DFT results

crystal & symmetry & method & conventional cell volume (hexagonal axes) [Å³] & number of formula units Z & volume per atom [Å³] \\
\hline
TiZr$_{3}$O$_{8}$ & R-3m, No. 166 & rigid-ion Morse (force field) & 387.7 & 3 & 10.77 \\